Computed values

According to r²SCAN+SOC, intermetallic Hf<sub>10</sub>ZnCd (space group I4/mmm) has a cell volume per atom of 21.5 Å³/atom.

According to r2SCAN, the barium iron platinum oxide BaFePtO<sub>6</sub> (space group P-31c) (spin polarisation off) has an a-axis lattice constant of 5.118 Å, a unit cell dimension c of 11.23 Å, a mass per unit volume of 6.310 g/cm^3 and an average nearest-neighbor distance of 1.949 Å.